## ordered YIn0.75Ga0.25 (Pmm2, No. 25)
r²SCAN results
Curie temperature: 48 K
MFA critical temperature T_c: 54 K
Curie–Weiss temperature: 54 K
magnon band width: 166 meV

## Sr2MnUO6 (P21/c, No. 14)
r2SCAN+U results
Curie temperature: 25 K
MFA critical temperature T_c: 37 K
Curie–Weiss temperature: 37 K
magnon band width: 7.4 meV

## K3TiBr6 (P21/c, No. 14)
r2SCAN+U+rVV10 results
Curie temperature: 0.89 K
MFA critical temperature T_c: 1.2 K
Curie–Weiss temperature: 1.2 K
magnon band width: 1.1 meV
spin stiffness D: 5.5 meV Å²
magnetic exchange stiffness (A_ex): 0.01 pJ/m

## Sr2CuCl6 (P21/c, No. 14)
r2SCAN+U+rVV10 results
Curie temperature: 0.86 K
MFA critical temperature T_c: 1.3 K
Curie–Weiss temperature: 1.3 K
magnon band width: 1.5 meV
spin stiffness D: 2.7 meV Å²
magnetic exchange stiffness (A_ex): 0.00 pJ/m